Simulation summary

Q: What does r²SCAN give for hexagonal titanium arsenide (TiAs) [P6_3/mmc, hexagonal]?
A: The electron velocity at the Fermi level is 3.05 10⁵ m/s, the ωp,a is 2.78 eV, the ωp (E ∥ b) is 2.78 eV and the c-axis plasma frequency is 2.09 eV.